DFT results

FeCo2 (space group No. 140); PBEsol+DMFT; largest lasting magnetic moment of any d shell in the paramagnetic regime 1.112 Bohr magnetons; maximum equal-time d-shell moment 2.041 Bohr magnetons; QP mass enhancement 2.484
Sn5Ni2Sc4 (space group No. 10); r²SCAN; Sc 3d projected DOS at the Fermi level (states/eV per Sc atom) 0.64; Ni 3d projected DOS at the Fermi level (states/eV per Ni atom) 0.39; Sn 5s projected DOS at the Fermi level (states/eV per Sn atom) 0.048; Sn 5p projected DOS at the Fermi level (states/eV per Sn atom) 0.29
InK2CsBr4 (space group No. 10); r²SCAN+rVV10; calculated band-gap energy 3.40 eV
Sc2OsPt (space group Fm-3m), (311) surface; r²SCAN+rVV10; surface energy 2.56 J/m²
hcp aluminium; r²SCAN; temperature coefficient of resistivity at room temperature 0.39 % per K; 77 K resistivity 0.26 μΩ-cm; 8 nm wire resistivity at room temperature along the best of three axes 6.5 μΩ-cm; 300 K current-weighted mean free path of conduction electrons 22 nm; Drude relaxation time at room temperature 12 fs; electronic heat conductivity λe at room temperature by the Wiedemann–Franz–Lorenz law 300 W/m·K
TcCdAc2O6 (space group No. 12); r²SCAN; Tc-projected spin moment magnitude from a calculation with spin-orbit coupling 1.70 Bohr magnetons
Ge (110)/Y3Si5 interface; r²SCAN with HSE06 band edges; n-type barrier height 0.543 eV; p-type barrier height 0.110 eV
U2PaNa2Se6 (space group No. 12); r²SCAN+rVV10; magnetic moment 0.64 μB per atom
GaCuPtPd (space group No. 216); r²SCAN; avg. Bader charge (Pd) -0.30 e; avg. Bader charge (Pt) -0.80 e; avg. Bader charge (Cu) 0.32 e; avg. Bader charge (Ga) 0.79 e
CrMg2LaH8 (space group No. 164); r²SCAN; average volume per atom 9.5 Å3/atom
NbV6Ru5 (space group Cmmm); r²SCAN; DOS(EF) 0.95 per eV per atom
Al16Pt9Ba2 (space group No. 71); r²SCAN; density of states at the Fermi energy including spin-orbit interaction 0.35 per eV per atom
tetragonal InGaAs2 (112) [zincblende (110)] deposited on tetragonal ZnSnP2 (110), coincidence cell 3; r²SCAN+rVV10; work of separation 1.68 J/m²; shortest interatomic distance across the interface 2.36 Å; interfacial dipole -0.18 eV
FeCaO2 (space group No. 113), at a temperature of 300 K; r²SCAN+U; third-order anharmonic force in classically sampled thermal configurations as a percent of the harmonic force 18; percent of heat-carrying phonon scattering due to four-phonon processes 5; coherence contribution to lattice thermal conductivity in percent 5
MnPdGe (space group P-62m), Mn and Pd on each other's sites, charge: 0; r²SCAN; E_f (close antisite pair) 0.58 eV
CuPt4Pd2 (space group No. 12); r²SCAN; bare intraband plasma frequency ħω_p 4.17 eV; minimum principal-axis bare plasma energy ħω_p,min 3.70 eV; Q_LSP (−ε′/ε″) at 633 nm 0.99; solar-weighted absorptance of an optically thick sample 22 %; luminous transmittance of a 10 nm thick film 19 %; spectral width of the indefinite-permittivity range 0.00 eV